* ZrWC in Fmmm: DFT (PBEsol) unit-cell volume (Z = 8) 310.9 Å³
* Pd$_3$Cu in No. 194: SOGGA unit cell volume 109.4 Å³, number of formula units Z 2, volume per atom 13.67 Å³